| Compound | Space group | Functional | Result |
|---|---|---|---|
| In$_3$AsO$_7$ | C222$_1$, orthorhombic | DFT-r2SCAN | unit cell volume 499.8 Å³; number of formula units Z 4 |
| MgHgS2 | P-4m2 | DFT-PBEsol | volume of the unit cell (4 atoms) 95.56 Å³; volume per atom 23.89 Å³ |